Calculated properties

1. Al–Si–O glass (25 at.% Al, 12.5 at.% Si and 62.5 at.% O), hydrogen interstitial: HSE06 (remark: this method missed its lab check; a learned potential made the glass; HSE06 spreads holes too much in silica; only 3 of 6 sites gave a value) standard deviation over sites of the vertical level above valence band (charge 0 to +1) 1.71 eV
2. Si–N–O glass (40 at.% Si, 40 at.% N and 20 at.% O), calcium interstitial: HSE06 (remark: this method missed its lab check in oxides; a learned potential made the glass; only 2 of 6 sites gave a value) standard deviation over sites of the vertical level above valence band (charge +2 to +1) 0.07 eV
3. amorphous Hf2Si2O5N2, La on Hf's site: HSE06 (remark: this method missed its lab check in oxides; a learned potential made the glass; only 2 of 6 sites gave a value) standard deviation over sites of the vertical level above valence band (charge -1 to 0) 0.04 eV
4. silicon-nitrogen glass (42.9 at.% Si and 57.1 at.% N), electrons trapped by the film itself: HSE06 (remark: this method missed its lab check in oxides; a learned potential made the glass) standard deviation over sites of the vertical level above valence band (charge -1 to 0) 0.46 eV, standard deviation over sites of the vertical level above valence band (charge -2 to -1) 0.49 eV